Compound	Symmetry	System	Method	Result
CaTa2O6	Immm	-	r2SCAN	formation energy -3.23 eV per atom
wurtzite AlN	P63mc	+3% uniaxial strain along [1-100]	r²SCAN+D3(BJ)	harmonic average of the effective mass of holes over crystal directions 0.683 m_e
ScZn2	Imma	-	r2SCAN	formation energy -0.41 eV per atom
Sr<sub>3</sub>SiO<sub>3</sub>	No. 121	-	r2SCAN	formation energy -2.56 eV per atom